Computed values

With PBEsol, we obtain for Nb2CoMo6 [C2/m] an average Co-site bond length (8 nearest neighbors) of 2.703 Å.